Computed values

Mg2Al2Se5 (P-3m1) by r²SCAN with independent particles and rev-vdW-DF2's gap, where absorption reaches 1 per μm => photon energy at which the absorption coefficient reaches 1 μm⁻¹ 2.09 eV
BaSnTeS (P4/nmm) by r²SCAN+rVV10 with independent particles and HSE06's gap, where absorption reaches 1 per μm => photon energy at which the absorption coefficient reaches 1 μm⁻¹ 0.98 eV
GaTeCl (Pnnm), gap: HSE06, wavelength: 589, thickness: 500 by r²SCAN+rVV10 with independent particles and HSE06's gap, where absorption reaches 1 per μm (remark: by direct transitions alone, 0.15 eV above the indirect gap) => photon energy at which the absorption coefficient reaches 1 μm⁻¹ 3.18 eV
Hg3Sb2O2F8 (P-1, triclinic) by r²SCAN+rVV10 with independent particles and HSE06's gap, where absorption reaches 1 per μm => photon energy at which the absorption coefficient reaches 1 μm⁻¹ 1.85 eV
Sn2SBr2 (P-3m1) by an independent-particle absorption spectrum (r²SCAN+rVV10, shifted to HSE06's gap) => photon energy at which the absorption coefficient reaches 1 μm⁻¹ 1.82 eV, ion-clamped dielectric constant within the independent-particle approximation (IPA) 8.72, polarization anisotropy of the absorption onset 0.78 eV, theoretical energy of the absorption threshold above the fundamental gap 0.59 eV
KTaN2 (I-42d), gap: own, wavelength: 589, thickness: 500 by r²SCAN with independent particles and r²SCAN's gap, where absorption reaches 1 per μm => photon energy at which the absorption coefficient reaches 1 μm⁻¹ 3.15 eV
boron disulfide (Cm, monoclinic) by r²SCAN with independent particles and HSE06's gap, where absorption reaches 1 per μm (remark: by direct transitions alone, 0.73 eV above the indirect gap) => photon energy at which the absorption coefficient reaches 1 μm⁻¹ 4.02 eV
Hg6Sb2OF12 (P1) by r²SCAN with independent particles and HSE06's gap, where absorption reaches 1 per μm => photon energy at which the absorption coefficient reaches 1 μm⁻¹ 3.33 eV
As3Se4I (R3m), gap: HSE06, wavelength: 589, thickness: 100 by PBE+D3 with independent particles and HSE06's gap, where absorption reaches 1 per μm => photon energy at which the absorption coefficient reaches 1 μm⁻¹ 0.85 eV
K2AuBi (Cmcm, orthorhombic), gap: HSE06, wavelength: 589, thickness: 500 by r²SCAN+rVV10 with independent particles and HSE06's gap, where absorption reaches 1 per μm (remark: by direct transitions alone, 0.35 eV above the indirect gap) => photon energy at which the absorption coefficient reaches 1 μm⁻¹ 1.80 eV
BeIn2F4 (Pnma, orthorhombic) by r²SCAN with independent particles and HSE06's gap, where absorption reaches 1 per μm (remark: by direct transitions alone, 0.32 eV above the indirect gap) => photon energy at which the absorption coefficient reaches 1 μm⁻¹ 3.39 eV
Li2BAsO4 (Cc), gap: HSE06, wavelength: 589, thickness: 500 by r²SCAN with independent particles and HSE06's gap, where absorption reaches 1 per μm (remark: by direct transitions alone, 0.13 eV above the indirect gap) => photon energy at which the absorption coefficient reaches 1 μm⁻¹ 5.79 eV